First-principles data

| formula | space group | case | theory | remark | result |
|---|---|---|---|---|---|
| orthorhombic Sc7AsS5 | Cmcm, orthorhombic | - | r²SCAN | - | calculated band gap E_g 0.00 eV |
| rhombohedral Sc3InAlN5 | R3m, rhombohedral | - | PET-MAD-S 1.6 (machine-learned potential) | - | average volume per atom 10.9 Å³/atom |
| tetragonal Cr4Zn | I4/m, tetragonal | - | GGA-PBEsol | - | bulk modulus B_0 236 GPa |
| monoclinic La3CeNd2N6 | C2/m, monoclinic | - | r²SCAN | - | spectral reflectance R(λ) at 450 nm 26 %; spectral reflectance R(λ) at 550 nm 27 %; spectral reflectance R(λ) at 633 nm 24 %; spectral reflectance R(λ) at 650 nm 24 % |
| monoclinic gadolinium tungstate | - | - | HSE | - | calculated band gap E_g 5.23 eV |
| tetragonal Sr4SbAsO | I4mm, tetragonal | holes | r2SCAN with spin–orbit coupling | - | maximum power factor divided by relaxation time at 300 K 5.8 ×10¹⁰ W/(m K² s); maximum power factor divided by relaxation time at 600 K 14 ×10¹⁰ W/(m K² s); maximum power factor divided by relaxation time at 900 K 22 ×10¹⁰ W/(m K² s) |
| hexagonal gallium nitride | - | - | DD-r2SCANH with spin-orbit coupling | - | difference between the lowest direct and fundamental band gaps (E_dir − E_g) in DD-r2SCANH 0.00 eV |
| cubic Y6In2O | Fm-3m, cubic | - | r²SCAN | metallic, and in good metals electrons carry most of the heat | B/G 2.03; longitudinal sound velocity v_L 4.37 km/s; shear wave velocity 2.38 km/s; average sound speed v_avg 2.66 km/s; θ_D 269 K; minimum phonon thermal conductivity 0.59 W/m·K |
| Fm-3m HoTe(100) on Pmc21 AlGaN2(010) [wurtzite (10-10)] | - | - | r2SCAN+rVV10 | this method failed a lab check: work of separation | interfacial work of separation 1.65 J/m2 |
| monoclinic cadmium hypophosphite | C2/c, monoclinic | - | HSE | - | ε_∞ 2.66; optical refractive index 1.63; Δn 0.044; sub-bandgap reflectance 0.058; optical polarizability 11.0 Å³ per formula unit |
| tetragonal PaAsSe | I4/mmm, tetragonal | - | HSE | - | maximum absolute site-projected moment within Pa spheres 0.89 μ_B |
| Ba3InTe2O9 | P-3m1 | - | r²SCAN | - | principal component of the electric field gradient at the indium site 2.21 ×10²¹ V/m²; EFG asymmetry (In) 0.00; absolute value of the nuclear quadrupole coupling constant of indium 41.3 MHz; highest zero-field quadrupole resonance frequency of the In nuclei 6.89 MHz; principal component of the electric field gradient at the tellurium site -3.31 ×10²¹ V/m²; EFG asymmetry (Te) 0.00 |